First-principles data

compound; symmetry; functional; result
Ba2Zr2N5; P4/mmm; SCAN; "volume of the unit cell (9 atoms) 158.6 Å³; volume per atom 17.62 Å³"
orthorhombic Co3NaO6; Cmcm, No. 63; r2SCAN+U; "volume of the unit cell 456.0 Å³; number of formula units Z 4"
rhombohedral Br6PdPt; R-3, No. 148; SOGGA; "volume of the unit cell (hexagonal axes, 24 atoms) 572.0 Å³; volume per atom 23.83 Å³"
CoAl3; P4/mmm; PET-OMAD-S (machine-learned potential); "volume of the unit cell (Z = 1) 55.06 Å³; volume per atom 13.77 Å³"